Simulation summary

triclinic Sr14Fe14O39 (strontium iron oxide) in P1 was studied in r2SCAN+U, where its average electron effective mass equals 5.10 m0. Within DFT-r2SCAN, Nd4Ga2O9 in P21/c is found to have an average electron effective mass of 0.50 m0. Sb2Ti4O11 in C2/m was studied in DFT-PBEsol, where its average electron effective mass equals 1.35 m0. Within DFT-HSE06, rhombohedral In2Al5Sb4As3 in R3m is found to have an average electron effective mass of 0.09 m0. tetragonal BiSbNb2O8 in I-4 was studied in DFT (LDA), where its average electron effective mass equals 0.90 m0. monoclinic Cd3Zn3Se2Te4 in Cm was studied in DFT-r2SCAN, where its average electron effective mass equals 0.11 m0. carbon dioxide-I (under 1.5 GPa) was studied in rev-vdW-DF2, where its average electron effective mass equals 0.74 m0. Within DFT-r2SCAN, monoclinic KIn2F8 (potassium indium fluoride) in C2/m is found to have an average electron effective mass of 2.70 m0. Within r2SCAN+rVV10, triclinic C24H12B2N4O4 in P-1 is found to have an average electron effective mass of 2.90 m0. monoclinic Sr2FeAs2O6 in C2/m was studied in r2SCAN+U, where its average electron effective mass equals 0.87 m0. Within HSE06+D3, monoclinic B2S2O9 in C2 (under 1.5 GPa) is found to have an average electron effective mass of 0.60 m0. Within vdW-DF3-opt2, rhombohedral indium gallium zinc oxide (InGaZnO4) in R3m is found to have an average electron effective mass of 0.19 m0. As measured, InGaZnO4 (amorphous) has an electron mass of 0.34 m_e. Within DFT (LDA), trigonal KPdO6Br in P312 (remark: doubtful) is found to have an average electron effective mass of 2.20 m0. Within DFT-r2SCAN, monoclinic K4P2S6·4H2O in P21/c is found to have an average electron effective mass of 0.80 m0. Within DFT-r2SCAN, tetragonal Ga3Sn5F19 (gallium tin fluoride) in I4cm is found to have an average electron effective mass of 1.70 m0. trigonal palladium(IV) oxide (PdO2) in P-3m1 was studied in r2SCAN+D3(BJ), where its average electron effective mass equals 0.76 m0. Within DFT-r2SCAN, tetragonal Cs3AuBr2 (cesium gold bromide) in I4/mmm is found to have an average electron effective mass of 0.51 m0. Within r2SCAN+rVV10, Co(SCN)2 in C2/m is found to have an average electron effective mass of 6.10 m0. monoclinic XeF3 in P21/c was studied in rVV10, where its average electron effective mass equals 1.66 m0. trigonal LuCuSeS in P3m1 was studied in DFT-r2SCAN, where its average electron effective mass equals 0.77 m0. tetragonal BaAg2SiSe4 in I-42m was studied in HISS, where its average electron effective mass equals 0.20 m0. monoclinic cupric chromate (CuCrO4) in C2/c was studied in DFT-r2SCAN, where its average electron effective mass equals 5.60 m0. Within DFT-r2SCAN, triclinic CaB4O6F2 in P-1 is found to have an average electron effective mass of 0.66 m0. BaAgAuF6 in C2 was studied in DFT-r2SCAN, where its average electron effective mass equals 4.10 m0.